{"formula": "TiCoGe2", "sg": "Pbam", "xc": "r²SCAN", "nearest neighbours (Co–Ge) [Å]": 2.35, "nearest neighbours (Ti–Ge) [Å]": 2.60}
{"formula": "K₂PdCl₂F₄", "sg": "I4/mmm", "xc": "r²SCAN", "nearest neighbours (Pd–F) [Å]": 1.93, "nearest neighbours (Pd–Cl) [Å]": 2.30, "nearest neighbours (K–F) [Å]": 3.08}
{"formula": "Hg6As2IBr2", "sg": "P-1", "xc": "r²SCAN+rVV10", "nearest neighbours (Hg–As) [Å]": 2.48, "nearest neighbours (Hg–Br) [Å]": 2.53, "nearest neighbours (Hg–I) [Å]": 3.08}
{"formula": "SrMnOS", "sg": "Pnma", "xc": "r²SCAN", "nearest neighbours (Mn–O) [Å]": 1.96, "nearest neighbours (Sr–O) [Å]": 2.44, "nearest neighbours (Mn–S) [Å]": 2.47}
{"formula": "Sr₂YNpO₆", "sg": "P2₁/c", "xc": "r²SCAN+U", "nearest neighbours (Np–O) [Å]": 2.14, "nearest neighbours (Y–O) [Å]": 2.26, "nearest neighbours (Sr–O) [Å]": 2.49}
{"formula": "InGeSe3", "sg": "P-31m", "xc": "r²SCAN+rVV10", "nearest neighbours (Ge–Se) [Å]": 2.36, "nearest neighbours (In–Se) [Å]": 2.80}
{"formula": "NpPo", "sg": "R3̄m", "xc": "r²SCAN+rVV10", "nearest neighbours (Np–Po) [Å]": 3.23}
{"formula": "YNi4Pd", "sg": "F-43m", "xc": "r²SCAN", "nearest neighbours (Ni–Ni) [Å]": 2.41, "nearest neighbours (Ni–Pd) [Å]": 2.85, "nearest neighbours (Y–Ni) [Å]": 2.85}